Simulation summary

Within PBE, Hf$_{9}$Os$_{8}$Pd$_{2}$ (I4/mmm) is found to have a calculated density of 16.88 g cm⁻³, a decomposition energy (negative if stable) of 8 meV per atom, an E$_{coh}$ of 7.64 eV per atom and an electronic DOS g(E$_{F}$) of 0.20 per eV per atom. Pb$_{2}$HgO$_{3}$ (C2/c) was studied in r2SCAN+rVV10, where its magnetic moment per atom equals 0.00 μB/atom.